Computed values

Q: What does r2SCAN+U shifted to the HSE06 gap give for tetragonal Li6FeCl8 (space group I4/mmm)?
A: The long-wavelength refractive index is 1.73, the ion-clamped dielectric constant is 3.01, the RI at 589 nm is 1.76, the Abbe number V_d is 47, the threshold energy for direct absorption of 1 per micrometer is 5.32 eV and the calculated optical absorption onset relative to E_g is 1.39 eV.

Q: What does PET-OMat-S (machine-learned potential) give for orthorhombic V6MnCo (space group Cmmm) (-0.75% equibiaxial strain in (010))?
A: The E(ε) − E(0) is 1.658 meV/atom and the half-trace of the in-plane stress tensor (compression negative) is -2.842 GPa.

Task: estimate the DFT (r2SCAN) result for tetragonal PaRuPH (space group P4/nmm).
Answer: imaginary part of the dielectric constant due to interband transitions at 0.5 eV 28, imaginary part of the dielectric constant due to interband transitions at 0.75 eV 24, imaginary part of the dielectric constant due to interband transitions at 1 eV 20, imaginary part of the dielectric constant due to interband transitions at 1.25 eV 20, imaginary part of the dielectric constant due to interband transitions at 1.5 eV 23 and imaginary part of the dielectric constant due to interband transitions at 2 eV 18

Q: What does hybrid DFT (HSE06) give for trigonal CdHgZn6Se8 (space group P3m1) (keeping the CdHgZn6S8 lattice)?
A: The calculated band gap is 1.6 eV.

Task: estimate the r2SCAN+U+rVV10 result for monoclinic KAgCoCl5 (space group C2/c).
Answer: electron effective mass along the c axis 0.55 m₀

Task: estimate the r2SCAN+rVV10 result for trigonal RbYCu2Sb2 (space group P-3m1).
Answer: D(E_F) 0.18 per eV per atom

Task: estimate the MACE-MPA-0 (machine-learned potential) result for MgInZr8Au2 (space group I4/mmm).
Answer: wavenumber of the lowest-lying optical phonon at the Brillouin zone centre (negative if imaginary) 47.10 cm-1

Q: What does r2SCAN+SOC give for Ba2CuSi (space group R3m)?
A: The density of electronic states g(E) within roughly 0.2 eV on either side of the Fermi level is 0.623 states/eV per atom and the average band velocity magnitude at E_F is 3.236 10⁵ m/s.

Q: What does r2SCAN+rVV10 give for orthorhombic TeS (space group P2_12_12_1)?
A: The phonon free energy at 50 K is 27 meV/atom, the phonon free energy at 100 K is 19 meV/atom, the phonon free energy at 298 K is -45 meV/atom, the phonon free energy at 600 K is -204 meV/atom and the phonon free energy at 1000 K is -473 meV/atom.

Task: estimate the DFT (r2SCAN) result for orthorhombic Sr2Pd4Zn5 (space group Fmmm).
Answer: Pd quadrupolar coupling magnitude 26.6 MHz and Pd NQR frequency ν_NQR (highest line) 7.97 MHz

Q: What does rigid-ion Morse (force field) give for rhombohedral nickel metasilicate (NiSiO3) (space group R-3) (uniaxial strain ε = -1.5% along [0001]) (remark: without LO-TO splitting)?
A: The highest-frequency Γ mode without LO–TO splitting is 939 cm-1.

Task: estimate the DFT (PBEsol) result for monoclinic Cs2TiF4Cl2 (space group C2/m) (+0.8% equibiaxial strain in (001)).
Answer: low-frequency dielectric constant 6

Q: What does r2SCAN with HSE06 band edges give for Eu replacing Ca in orthorhombic Ca3AsN (4c site (0.01, 0.25, 0.04))?
A: The (1+/0) donor level above the valence band is 0.82 eV and the (1+/0) donor level below the conduction band is 0.88 eV.

Q: What does hybrid DFT (HSE06) give for a (001)-oriented surface of monoclinic Ag2HgSiTe2Se2 (space group C2) (outermost layer half a layer of Hg, subsurface Te, from the bulk band edges)?
A: The valence band maximum below the vacuum level is 5.4 eV.

Q: What does DFT (r2SCAN) give for Y2NiIr3Ga4 (space group P-4m2)?
A: The D(E_F) is 0.44 per eV per atom.

Task: estimate the DFT (r2SCAN) result for LaAu2Ga3 (space group P6/mmm).
Answer: Ga quadrupolar coupling magnitude 13.0 MHz and Ga NQR frequency ν_NQR (highest line) 6.84 MHz

Q: What does r2SCAN+U give for rhombohedral NiMn2V3(PO4)6 (space group R3)?
A: The m_e* is 28.00 m₀.

Task: estimate the hybrid DFT (HSE06) result for a Ti-on-Li antisite in monoclinic lithium hexatitanate (Li2Ti6O13) (space group C2/m).
Answer: (3+/2+) triple donor level above the valence band 2.09 eV and (3+/2+) triple donor level below the conduction band 2.54 eV

Q: What does DD-RSH-CAM with spin-orbit coupling give for chalcopyrite BeSiAs2 (space group I-42d)?
A: The calculated band gap is 1.6 eV.

Task: estimate the hybrid DFT (HSE06) result for monoclinic KTlTeSe4 (space group Cm).
Answer: calculated minimum direct energy gap 1.50 eV, calculated band gap including spin-orbit coupling 1.17 eV and calculated minimum vertical band gap in the presence of SOC 1.43 eV

Task: estimate the hybrid DFT (HSE06) result for Ni4Pt5 (space group I4/mmm).
Answer: calculated band gap 0.0 eV

Q: What does r2SCAN with HSE06 band edges give for the O self-interstitial in trigonal BaSi4O9 (space group P321)?
A: The zero-phonon line (ZPL) for hole capture at q = -1 is 3.32 eV, the Franck-Condon shift d_FC for capture of a hole by a center of charge -1 is 2.52 eV, the average vibrational quantum for hole capture by a center of charge -1 is 37 meV, the S (Huang–Rhys, lower bound) for h⁺ capture at q = -1 is 67.8 and the classical activation energy for non-radiative capture of a hole by the defect with charge -1 is 0.06 eV.

Q: What does r2SCAN+U give for orthorhombic V2O3F (space group Amm2) (temperature: 600 K)?
A: The lattice thermal conductivity (k_L) is 7.9 W/m·K, the κ_L (isotopically pure) is 7.9 W/m·K, the κ_ph with boundary scattering for 100 nm grains is 6.4 W/m·K, the lattice thermal diffusivity (D_lat) is 2.2 mm²/s, the constant-volume heat capacity is 3.67 MJ/(m³ K) and the anharmonic phonon linewidth as a percentage of phonon frequency (weighted by heat capacity) is 2.8.

Task: estimate the r2SCAN+rVV10 result for Tl3Tb2DySe6 (space group C2/m).
Answer: energy spacing of the two uppermost valence bands 1.01 eV

Task: estimate the HSE06 + spin-orbit coupling result for electrons in AgHg2AlTe4 (space group I-42m).
Answer: peak thermoelectric power factor per relaxation time at room temperature for a thermopower magnitude of 100 μV/K or more 1.0 ×10¹⁰ W/(m K² s), peak thermoelectric power factor per relaxation time at 600 K for a thermopower magnitude of 100 μV/K or more 2.8 ×10¹⁰ W/(m K² s) and peak thermoelectric power factor per relaxation time at 900 K for a thermopower magnitude of 100 μV/K or more 14 ×10¹⁰ W/(m K² s)

Q: What does DFT-LDA give for orthorhombic Ga5AlP4Sb2 (space group Pmm2)?
A: The atomic volume is 22 Å^3/atom.

Q: What does DFT (r2SCAN) give for orthorhombic TiTaNbW (space group Cmm2)?
A: The crystallographic density D_x is 12.2 g/cm³.

Task: estimate the DFT-LDA result for tetragonal LaCu2GaGe (space group I4mm).
Answer: atomic volume 17 Å^3/atom

Q: What does r2SCAN with HSE06 band edges give for Mn on Mg's site in BaMgO2 (space group P4/nmm)?
A: The zero-phonon line (ZPL) for electron capture at q = +2 is 2.60 eV, the reorganisation energy λ for electron capture by a centre of charge +2 is 1.33 eV, the mean phonon energy E_ph for capture of an electron by the +2 charge state is 75 meV, the lower limit of the Huang-Rhys parameter for electron capture at q = +2 is 17.8, the classical ΔE_b for nonradiative electron capture at charge +2 is 0.30 eV and the luminescence peak if a centre of charge +2 captures an electron radiatively is 1.27 eV.

Task: estimate the DFT (r2SCAN) result for orthorhombic Ca2AuGeSi2 (space group Fmmm).
Answer: germanium electric field gradient (V_zz) 4.06 ×10²¹ V/m², Ge quadrupolar coupling magnitude 19.3 MHz and Ge NQR frequency ν_NQR (highest line) 3.10 MHz

Task: estimate the DFT (r2SCAN) result for hexagonal MnAuGa (space group P-6m2).
Answer: Ga quadrupolar coupling magnitude 38.7 MHz and Ga NQR frequency ν_NQR (highest line) 19.4 MHz

Q: What does HSE06 + spin-orbit coupling give for orthorhombic LiBaGe2 (space group Pnma)?
A: The undoped electrical conductivity over relaxation time at room temperature is 190 ×10¹⁸ per Ω m s, the undoped electrical conductivity over relaxation time at 600 K is 190 ×10¹⁸ per Ω m s and the undoped electrical conductivity over relaxation time at 900 K is 190 ×10¹⁸ per Ω m s.